DFT results

Within r2SCAN meta-GGA, TaRu6Ga5 (Cmmm) is found to have an energy of formation of -0.46 eV per atom.
Within r2SCAN meta-GGA, Co2AlSi2 (P3m1) is found to have an energy of formation of -0.48 eV per atom.
Within r2SCAN meta-GGA, Ir$_2$Ti$_2$Y (I4/mmm, tetragonal) is found to have an energy of formation of -0.90 eV per atom.
Ti4AlSb2 (I4/mcm) was studied in r2SCAN meta-GGA, where its energy of formation equals -0.51 eV per atom.
TiNa$_2$Cs$_2$Te$_4$ (C222, orthorhombic) was studied in r2SCAN+rVV10, where its energy of formation equals -1.12 eV per atom.
Within MACE-MPA-0 (machine-learned potential), Ti4GaC2O (P-6m2) is found to have an energy of formation of -1.29 eV per atom.
PdN$_2$Se (Cmcm, orthorhombic) was studied in r2SCAN+rVV10, where its energy of formation equals -0.09 eV per atom.
Within r2SCAN meta-GGA, ordered InSbS$_{1.5}$Se$_{1.5}$ (R3m, rhombohedral) (remark: doubtful: it includes the strain energy of another functional's geometry) is found to have an energy of formation of -0.46 eV per atom.